Calculated properties

crystal, symmetry, method, result
CaPt5Si2, Immm, DFT (r2SCAN), R(450 nm) 53 %; R(550 nm) 52 %; R(633 nm) 55 %; R(650 nm) 55 %
RbZnVCl6, C2, r²SCAN+U+rVV10, electron mass parallel to the b-axis 15 m_0; effective electron mass at 15° to the a* axis 27 m_0